Calculated properties

Formula & Symmetry & Functional & Result \\
\hline
Zr-W-Ir compound ZrWIr$_6$ & P4/mmm, #123 & PET-OMat-S (machine-learned potential) & unit cell volume (Z = 1) 122.0 Å³ \\
NaCl-type LaN & - & DFT (LDA) & cell volume 143.9 Å³; number of atoms in the cell 8 \\
Mg-Al-In compound Mg$_4$Al$_3$In & R$\bar{3}$m, #166 & DFT (PBEsol) & volume of the conventional unit cell (hexagonal axes, 24 atoms) 483.6 Å³; volume per atom 20.15 Å³ \\
SiGeC$_2$ & P$\bar{4}$m2, #115 & hybrid DFT (HSE06) & unit-cell volume 88.38 Å³; number of formula units Z 2 \\
VZrPtS6 & P3m1 & HSE06+D3(BJ) & cell volume V (9 atoms) 167.4 Å³ \\
Sr-Y-Ga compound SrYGa$_4$ & I$\bar{4}$m2, #119 & DFT (r2SCAN) & unit-cell volume 273.2 Å³; number of formula units Z 2 \\
Sc2Ge2Te5 & P-3m1 & rev-vdW-DF2 & conventional cell volume (9 atoms) 256.8 Å³ \\
TmIr4B4 & P42/nmc & DFT (PBE) & unit cell volume (Z = 2) 215.6 Å³ \\
Ti-V compound TiV$_3$ & Fm$\bar{3}$m, #225 & DFT (r2SCAN) & unit cell volume (16 atoms) 238.4 Å³ \\
wolframite-type MgWO$_4$ & - & DFT (r2SCAN) & conventional cell volume 130.8 Å³; number of atoms in the cell 12 \\
strontium lanthanum zinc oxide (SrLa$_2$ZnO$_5$) & I4/mcm, #140 & DFT (PBEsol) & cell volume V 520.8 Å³; number of formula units Z 4 \\
Li4CoTiO6 & C2 & r2SCAN+U & unit cell volume 202.3 Å³; number of atoms in the cell 24; volume per atom 8.430 Å³ \\
Ca16MnSi7O32 & P1 & DFT (r2SCAN) & unit cell volume 691.6 Å³; number of atoms in the cell 56 \\
lead telluride (PbTe) & Cm, #8 & r2SCAN+rVV10 & unit cell volume (Z = 6) 422.4 Å³; volume per atom 35.20 Å³ \\
Zn$_2$Al$_2$SiGeO$_8$F$_2$ & C2, #5 & hybrid DFT (HSE06) & volume of the unit cell 329.0 Å³; number of formula units Z 2; volume per atom 10.28 Å³ \\
Y3Pd2Al & P4/mmm & DFT (r2SCAN) & unit cell volume (6 atoms) 133.4 Å³ \\
BiW$_7$(P$_2$O$_7$)$_8$ & P$\bar{1}$, #2 & r2SCAN+U & unit cell volume (80 atoms) 1066 Å³ \\
Mn2GaN4 & Fd-3m & DFT (r2SCAN) & unit cell volume (56 atoms) 547.7 Å³ \\
lead germanide (Pb$_3$Ge$_7$) & I$\bar{4}$m2, #119 & DFT (r2SCAN) & volume of the unit cell 559.6 Å³; number of atoms in the cell 20 \\
LaPd2Si3 & P6/mmm & DFT (r2SCAN) & unit cell volume (Z = 1) 103.4 Å³ \\
zirconium titanium oxide (ZrTi$_2$O$_6$) & C222, #21 & DFT (PBE) & unit cell volume (18 atoms) 393.6 Å³; volume per atom 21.87 Å³ \\
PbGeSi10 & Cm & GFN1-xTB (tight binding) & volume of the unit cell 566.3 Å³; number of formula units Z 2 \\
In$_2$SbP & P3m1, #156 & SevenNet-0 (machine-learned potential) & volume of the conventional unit cell (4 atoms) 125.7 Å³ \\
Ti6Os2Zn & I4/mmm & r2SCAN+rVV10 & cell volume V 278.3 Å³; number of atoms in the cell 18 \\